First-principles data

Crystal, Symmetry, Functional, Remark, Result
LiLa₂RuO₆, P2₁/c, r2SCAN meta-GGA, other calculations of this phase find no net moment, total magnetization per formula unit 3.0 μB
Ca₂Y₂MnFeZr₂O₁₂, Cc, r2SCAN meta-GGA, -, total magnetic moment 0.00 μB per formula unit
CrBO₄, I4̄, r2SCAN meta-GGA, another spin order may be lower, magnetic moment per formula unit 1.00 μB
Li₂CuSn₂, I4₁/amd, r2SCAN+rVV10, -, total magnetic moment 0.00 μB per formula unit
LiCrVF₆, P3̄1c, HSE06 hybrid DFT, -, magnetic moment 6.00 μB per formula unit
Ga₁₅Mo₈BO₄₈, Fmm2, r2SCANh, -, total magnetic moment 0.00 μB per formula unit
Zr₃CrSe₈, P3̄m1, HSE06 hybrid DFT, another spin order may be lower, net magnetic moment 2.96 μB per formula unit
KAu₂Sb₂, P4/nmm, r2SCAN+rVV10, -, net magnetic moment 0.00 μB/formula unit
Rb2VCl4F2, C2/m, r2SCAN+U+rVV10, -, magnetic moment 0.00 μB per formula unit
Fe₃Sn₂F₁₃, P1̄, DFT (PBE), -, total spin moment per formula unit 0.00 μB
Fe₂Pd₃Ni₃, Pmmm, r2SCAN+rVV10, -, net moment per formula unit 9.97 μB
Mg4NiRhFe2Sb4, I222, r2SCAN meta-GGA, another spin order may be lower, magnetic moment 5.39 μB per formula unit
Re₃S₃Se₂Te, P3m1, rev-vdW-DF2, another spin order may be lower, magnetic moment per formula unit 0.54 μB
Ca₂SnO₄, Pbam, HSE06 hybrid DFT, -, magnetic moment 0.00 μB per formula unit
VPt3Se8, P-3m1, LAK, another spin order may be lower, net magnetic moment 1.78 μB/formula unit
NaHP₂O₆, C2, r2SCAN meta-GGA, -, total spin moment per formula unit 0.00 μB